According to r²SCAN, the ZnBaOSe(10-10) surface (space group P63mc, #186) has a r2SCAN energy change on adsorption of H2 without dissociation of -0.08 eV.